Calculated properties

Ba2MgH6 (space group #164) was studied in r²SCAN+rVV10, where its shear modulus G equals 35 GPa and its Young modulus equals 81 GPa. Within hybrid DFT (HSE06), C16 Zr2Ni (under uniaxial strain of +1.5% in the [110] direction) (remark: without LO-TO splitting) is found to have a highest phonon wavenumber at q = 0 (without LO–TO splitting) of 207 cm-1. Sr5Mg4 (space group C2/m) was studied in DFT (r2SCAN), where its second-order elastic constant C46 equals 0.6 GPa. CaMgZn2In (space group #119) (in the unit cell of CaMgZn2Al) was studied in DFT (r2SCAN), where its lowest Γ-point phonon frequency excluding acoustic modes (imaginary reported as negative) equals 98.22 cm-1. Substitutional N on the Se site (NSe) in Ag2BiSbSe4 (space group #74) (8h site at (0, 0.0, 0.25)) was studied in hybrid DFT (HSE06), where its transition level ε(-1/0) measured from the VBM equals 0.00 eV and its transition level ε(-1/0) measured down from the CBM equals 0.66 eV. Within DFT (r2SCAN), Pd5Cu2Au (space group #139) is found to have a bulk modulus B of 176 GPa. rhombohedral TiF3 was studied in PET-OMat (a learned potential that was trained on PBE), at its own relaxed structure and not DFT's (remark: in space group Pm-3m), where its formation energy from the elements equals -3.33 eV/atom. Experimentally, TiF3 (R-3c) has a formation enthalpy of -1436.2 kJ/mol (298 K). MoNi9Al2 (space group #123) was studied in DFT (r2SCAN), where its density of states N(E) averaged over approximately EF ± 0.4 eV equals 0.630 states/eV per atom. C16H18FN (space group #5) was studied in r²SCAN+rVV10 shifted to the HSE06 gap, where its long-wavelength refractive index equals 1.78, its optical permittivity ε_opt equals 3.17, its RI at 589 nm equals 1.86, its long-wavelength birefringence equals 0.232, its birefringence at 589 nm equals 0.321 and its reciprocal dispersive power equals 11. Within DFT (r2SCAN), CuCoCr4S8 (space group F-43m) is found to have a bulk modulus B of 93 GPa. Within HSE06 with spin–orbit coupling, electrons in BaAu2O4 (space group #88) (remark: The electrons are so heavy that they may hop rather than move in bands, which the calculation assumes) is found to have a peak τ-scaled power factor σS²/τ at room temperature of 9.6 ×10¹⁰ W/(m K² s), a peak τ-scaled power factor σS²/τ at 600 K of 14 ×10¹⁰ W/(m K² s) and a peak τ-scaled power factor σS²/τ at 900 K of 15 ×10¹⁰ W/(m K² s). Within SevenNet-l3i5 (machine-learned potential), Co2NiGe2 (space group #160) (+1.6% axial strain along [11-20] at fixed cross-section) is found to have a lowest Γ-point phonon frequency excluding acoustic modes (imaginary reported as negative) of 125.1 cm-1.